Computed values

compound	space group	functional	modulus of elasticity in shear [GPa]	Young's modulus [GPa]
Sr₂NiSi	No. 160	r2SCAN meta-GGA	10	27